Simulation summary

YbAgS2 [I41/amd] by HSE06, harmonic → ω_max(Γ) (HSE06, no LO-TO splitting) 293 1/cm, HSE06 imaginary soft-mode frequency (most negative value, 0 if none) -77 1/cm, minimum Γ-point optical mode frequency with the HSE06 hybrid functional (imaginary modes negative) -22 1/cm, lowest phonon frequency at cell-doubling wavevectors (HSE06, negative if imaginary) -77 1/cm, highest HSE06 phonon frequency 335 1/cm